Crystal; Space group; System; Theory; Result; lab value
monoclinic Nb₂S₃; P2₁/m, No. 11; -; r2SCAN; net magnetic moment 0.03 μB per atom; -
tetragonal Rh₄Ni₂Sc₂P; I4/mmm, No. 139; -; r2SCAN; "log moment slope with log volume 2.08; hydrostatic bulk modulus 188 GPa"; -
triclinic CrAg₂F₈; P-1, No. 2; -; r2SCAN shifted to the HSE06 gap; "refractive index at long wavelengths 2.72; electronic permittivity 7.39; refractive index at 589 nm 4.77; birefringence at long wavelengths 1.366; birefringence at 589 nm 3.506; onset of direct absorption at 1 per μm 1.94 eV"; -
Sc4CoNi2Rh; R-3m; -; r2SCAN; "mean Bader basin volume (Sc) 10.7 Å³; mean Bader basin volume (Co) 20.6 Å³; mean Bader basin volume (Ni) 20.0 Å³; mean Bader basin volume (Rh) 24.7 Å³"; -
monoclinic Cu₆AgAlCo₆; Pm, No. 6; -; LDA; net magnetic moment 0.65 μB per atom; -
rhombohedral LaCsS₂; R-3m, No. 166; -; r2SCAN; "lattice constant a 4.334 Å; lattice constant c 24.25 Å; density 4.242 g/cm³; mean distance to the nearest neighbour 3.083 Å"; a = 4.306, c = 24.08 Å (α-NaFeO2 type, X-ray diffraction)
tetragonal IrCo₄; I4/m, No. 87; -; r2SCAN; "elongation of the equilibrium shape 1; flatness of the equilibrium shape 1; mean surface energy of the equilibrium shape 2.345 J/m²; formation energy of a 5 nm particle 0.242 eV per atom; sphericity of the equilibrium shape 0.95"; -
rhombohedral Sn₄AgSe₈; R-3m, No. 166; -; r2SCAN+rVV10; "shear modulus 24.1 GPa; Young's modulus 60.2 GPa; Poisson ratio 0.25; density 5.98 g/cm³; hydrostatic bulk modulus 36.8 GPa; universal anisotropy index 0.70"; -
rhombohedral PrKO₂; R-3m, No. 166; 600 K; r2SCAN; "frequency below which heat is carried (50%) 76 cm-1; frequency below which heat is carried (90%) 176 cm-1"; -
Mg2Ga2Sn; P4/mbm; -; r2SCAN; "interband ε2 (0.5 eV) 120; interband ε2 (0.75 eV) 99; interband ε2 (1 eV) 82; interband ε2 (1.25 eV) 56; interband ε2 (1.5 eV) 31; interband ε2 (2 eV) 13"; -
Bi2OTe2; C2/m; -; PBEsol; theoretical smallest direct gap 0.342 eV; -
triclinic SnMnZn₂O₆; P1, No. 1; -; r2SCAN+U+rVV10; volume 10.9 Å³ per atom; -
tetragonal Sn₂CdMg₃S₆; P4mm, No. 99; -; HSEsol; theoretical band gap 0.32 eV; -
monoclinic Nb₂Ca₂O₇; -; 600 K; r2SCAN; "lattice thermal conductivity (a) 2.2 W/(m K); lattice thermal conductivity (b) 1.7 W/(m K); lattice thermal conductivity (c) 1.3 W/(m K)"; -
orthorhombic InAuPt; Imma, No. 74; -; BLYP; formation energy -0.28 eV per atom; -
trigonal MoPaBaO₆; P-31c, No. 163; -; r2SCAN; "electron density of states mass 2.3 m_e; effective density of conduction states at 300 K 8.8e+19 per cm³; distance to the next conduction band of its spin 0.00 eV; distance to the conduction bottom of the other spin 0.40 eV; hole mass 22 m_e; hole density of states mass 10 m_e"; -
Fr3IrF6; C2/m; -; r2SCAN; "mean Bader basin volume (Fr) 39.5 Å³; mean Bader basin volume (Ir) 14.0 Å³; mean Bader basin volume (F) 15.9 Å³"; -
orthorhombic PtMg₅Y; Cmcm, No. 63; -; r2SCAN; "interband ε2 (0.5 eV) 93; interband ε2 (0.75 eV) 84; interband ε2 (1 eV) 59; interband ε2 (1.25 eV) 39; interband ε2 (1.5 eV) 26; interband ε2 (2 eV) 15"; -
orthorhombic YPSe; Pnma, No. 62; -; r2SCAN; "nearest neighbours (P–P) 2.36 Å; nearest neighbours (Y–Se) 2.90 Å"; -
monoclinic In₂Ge₂O₇(010) on a monoclinic MgGeO₃(110) substrate; -; -; r2SCAN+rVV10 with HSE06 band edges; "valence offset (film less substrate) 0.23 eV; conduction offset (film less substrate) -0.48 eV"; -
trigonal Ga₃NPAs; P3m1, No. 156; -; r2SCAN+D3(BJ)-ATM; theoretical gap between filled and empty levels 0.000 eV; -
monoclinic AlGaAu₂S₄; P2/m, No. 10; -; r2SCANh; "theoretical least direct gap 2.23 eV; theoretical band gap with spin-orbit coupling 1.43 eV; density 6.52 g/cm³; energy above competing phases 37 meV/atom"; -
tetragonal PdNi₂La₂; P4/mbm, No. 127; -; r2SCAN; density 8.11 g/cm³; -
monoclinic IrCoTe₄; P2/m, No. 10; -; r2SCAN+rVV10; bulk modulus 57 GPa; -